First-principles data

compound; space group; functional; incompressibility [GPa]
SrZnBi2; I4/mmm; r2SCAN+rVV10; 37
Rb2Si2O5; C2/c; r2SCAN; 34